DFT results

With r²SCAN, we obtain for tetragonal Rh-Cu-Al compound RhCu2Al [P4/mmm, #123] a volume of 12.5 Å³ per atom.